We ran AMSET without the carriers' screening of phonons (r2SCAN's bands fitted to HSE06's, with spin-orbit coupling) on WTeS (#164) and found that its relative contribution of polar optical phonons to electron scattering in the pure crystal at 900 K is 55 %, its n-type power factor anisotropy at 900 K (AMSET, best-axis peak over worst-axis value at the same doping) is 6.1, its peak n-type thermoelectric power factor S²σ at 900 K along the most favorable axis, from AMSET is 102.6 μW/(cm K²), its electrical conductivity at an electron concentration of 10¹⁹ cm⁻³ and 900 K (AMSET) is 47 S/cm and its μe (n = 10¹⁹ cm⁻³, 900 K, AMSET) is 25 cm2/V·s.

We ran AMSET without the carriers' screening of phonons (r2SCAN's bands fitted to HSE06's, with spin-orbit coupling) on γ′-V2O5 (Pnma) (temperature: 900, bands: hse06, carriers: electrons, doping: 19) and found that its relative contribution of polar optical phonons to electron scattering in the pure crystal at 900 K is 99 %.